DFT results

La3ZnAlS7 (P63) was studied in r²SCAN, where its largest longitudinal e equals 1.22 C/m², its largest longitudinal d equals 41.3 pC/N, its largest shear d equals 44.1 pC/N, its size of hydrostatic d equals 11.3 pC/N, its largest longitudinal g equals 204 mV m/N and its largest thickness coupling k2 equals 13.8 %.

Within r2SCAN+U and HSE06, Zr15VO32 (P1) is found to have a largest longitudinal e of 0.46 C/m², a largest longitudinal d of 1.9 pC/N, a largest shear d of 3.4 pC/N, a size of hydrostatic d of 1.3 pC/N, a largest longitudinal g of 10.5 mV m/N and a largest thickness coupling k2 of 0.3 %.

Within r²SCAN, Ca5Zr3F22 (P21212) is found to have a largest longitudinal e of 0.04 C/m², a largest longitudinal d of 0.7 pC/N, a largest shear d of 3.6 pC/N, a size of hydrostatic d of 0.0 pC/N, a largest longitudinal g of 6.7 mV m/N and a largest thickness coupling k2 of 0.0 %.

Within r²SCAN, RbSr(CO3)F (P-6m2) is found to have a largest longitudinal e of 0.06 C/m², a largest longitudinal d of 1.0 pC/N, a largest shear d of 2.1 pC/N, a size of hydrostatic d of 0.0 pC/N, a largest longitudinal g of 15.3 mV m/N and a largest thickness coupling k2 of 0.1 %.

MgNbRuIn (F-43m) was studied in r²SCAN, where its largest longitudinal e equals 3.73 C/m², its largest longitudinal d equals 25.3 pC/N, its largest shear d equals 43.9 pC/N, its size of hydrostatic d equals 0.0 pC/N, its largest longitudinal g equals 41.2 mV m/N and its largest thickness coupling k2 equals 10.5 %.

Within r2SCAN+rVV10 and r2SCAN, Hg2CdS3 (Cc) is found to have a largest longitudinal e of 0.70 C/m², a largest longitudinal d of 16.4 pC/N, a largest shear d of 28.4 pC/N, a size of hydrostatic d of 0.1 pC/N, a largest longitudinal g of 95.4 mV m/N and a largest thickness coupling k2 of 3.4 %.

Within r2SCAN+rVV10 and r2SCAN, defect chalcopyrite mercury gallium telluride is found to have a largest longitudinal e of 0.18 C/m², a largest longitudinal d of 3.5 pC/N, a largest shear d of 6.4 pC/N, a size of hydrostatic d of 0.0 pC/N, a largest longitudinal g of 28.6 mV m/N and a largest thickness coupling k2 of 0.4 %.

Within r²SCAN, Al11O15N (P1) is found to have a largest longitudinal e of 0.24 C/m², a largest longitudinal d of 1.2 pC/N, a largest shear d of 2.1 pC/N, a size of hydrostatic d of 0.3 pC/N, a largest longitudinal g of 14.7 mV m/N and a largest thickness coupling k2 of 0.2 %.

La3MnFeS7 (P63) was studied in r2SCAN and HSE06, where its largest longitudinal e equals 1.55 C/m², its largest longitudinal d equals 43.0 pC/N, its largest shear d equals 46.3 pC/N, its size of hydrostatic d equals 12.0 pC/N, its largest longitudinal g equals 149 mV m/N and its largest thickness coupling k2 equals 13.8 %.

Within r²SCAN, CdGaAsS (R3m) is found to have a largest longitudinal e of 0.13 C/m², a largest longitudinal d of 1.4 pC/N, a largest shear d of 1.9 pC/N, a size of hydrostatic d of 0.0 pC/N, a largest longitudinal g of 13.5 mV m/N and a largest thickness coupling k2 of 0.1 %.

Within r2SCAN+rVV10 and r2SCAN, Ga4SnSe7 (Pc) is found to have a largest longitudinal e of 0.11 C/m², a largest longitudinal d of 5.4 pC/N, a largest shear d of 9.8 pC/N, a size of hydrostatic d of 1.2 pC/N, a largest longitudinal g of 28.7 mV m/N and a largest thickness coupling k2 of 0.1 %.

Within r²SCAN, Ba2Ti11O24 (P1) is found to have a largest longitudinal e of 0.70 C/m², a largest longitudinal d of 7.2 pC/N, a largest shear d of 11.8 pC/N, a size of hydrostatic d of 2.2 pC/N, a largest longitudinal g of 20.8 mV m/N and a largest thickness coupling k2 of 0.5 %.

Within r²SCAN, La4NS3Cl3 (P63mc) is found to have a largest longitudinal e of 0.34 C/m², a largest longitudinal d of 4.3 pC/N, a largest shear d of 8.2 pC/N, a size of hydrostatic d of 0.4 pC/N, a largest longitudinal g of 25.3 mV m/N and a largest thickness coupling k2 of 0.6 %.

Within r2SCAN and PBEsol+U, CuAl2Cr3Se8 (R3m) is found to have a largest longitudinal e of 0.10 C/m², a largest longitudinal d of 1.2 pC/N, a largest shear d of 2.1 pC/N, a size of hydrostatic d of 0.2 pC/N, a largest longitudinal g of 9.0 mV m/N and a largest thickness coupling k2 of 0.0 %.

Within r²SCAN, PdF4 (Fdd2) is found to have a largest longitudinal e of 0.30 C/m², a largest longitudinal d of 7.5 pC/N, a largest shear d of 6.1 pC/N, a size of hydrostatic d of 8.8 pC/N, a largest longitudinal g of 217 mV m/N and a largest thickness coupling k2 of 6.8 %.

Ca4Hf4O11 (Pm) was studied in r²SCAN, where its largest longitudinal e equals 1.09 C/m², its largest longitudinal d equals 4.4 pC/N, its largest shear d equals 4.9 pC/N, its size of hydrostatic d equals 3.5 pC/N, its largest longitudinal g equals 15.9 mV m/N and its largest thickness coupling k2 equals 1.5 %.

Within r2SCAN+rVV10 and r2SCAN, Bi2OSe2 (Cmc21) is found to have a largest longitudinal e of 1.52 C/m², a largest longitudinal d of 42.7 pC/N, a largest shear d of 53.8 pC/N, a size of hydrostatic d of 18.6 pC/N, a largest longitudinal g of 134 mV m/N and a largest thickness coupling k2 of 10.2 %.

SrS3 (P-421m) was studied in r²SCAN, where its largest longitudinal e equals 0.46 C/m², its largest longitudinal d equals 8.4 pC/N, its largest shear d equals 17.1 pC/N, its size of hydrostatic d equals 0.0 pC/N, its largest longitudinal g equals 69.1 mV m/N and its largest thickness coupling k2 equals 2.2 %.

InAl3As4 (P-43m) was studied in r²SCAN, where its largest longitudinal e equals 0.07 C/m², its largest longitudinal d equals 0.7 pC/N, its largest shear d equals 1.2 pC/N, its size of hydrostatic d equals 0.0 pC/N, its largest longitudinal g equals 7.0 mV m/N and its largest thickness coupling k2 equals 0.0 %.

Ba3As4 (Fdd2) was studied in r2SCAN+rVV10 and r2SCAN, where its largest longitudinal e equals 0.13 C/m², its largest longitudinal d equals 2.5 pC/N, its largest shear d equals 4.6 pC/N, its size of hydrostatic d equals 2.2 pC/N, its largest longitudinal g equals 17.9 mV m/N and its largest thickness coupling k2 equals 0.2 %.

GaAlO3 (Pna21) was studied in r²SCAN, where its largest longitudinal e equals 0.61 C/m², its largest longitudinal d equals 3.1 pC/N, its largest shear d equals 6.3 pC/N, its size of hydrostatic d equals 0.9 pC/N, its largest longitudinal g equals 25.8 mV m/N and its largest thickness coupling k2 equals 1.0 %.

SrB12H12 (strontium dodecahydro-closo-dodecaborate) (P31c) was studied in r²SCAN, where its largest longitudinal e equals 0.15 C/m², its largest longitudinal d equals 7.6 pC/N, its largest shear d equals 14.5 pC/N, its size of hydrostatic d equals 0.5 pC/N, its largest longitudinal g equals 171 mV m/N and its largest thickness coupling k2 equals 1.5 %.

Within r²SCAN, InGeF7 (P21) is found to have a largest longitudinal e of 0.26 C/m², a largest longitudinal d of 1.5 pC/N, a largest shear d of 4.8 pC/N, a size of hydrostatic d of 1.1 pC/N, a largest longitudinal g of 19.8 mV m/N and a largest thickness coupling k2 of 1.2 %.

orthorhombic lithium hexafluoroaluminate was studied in r²SCAN, where its largest longitudinal e equals 0.21 C/m², its largest longitudinal d equals 2.1 pC/N, its largest shear d equals 4.2 pC/N, its size of hydrostatic d equals 1.2 pC/N, its largest longitudinal g equals 30.8 mV m/N and its largest thickness coupling k2 equals 0.5 %.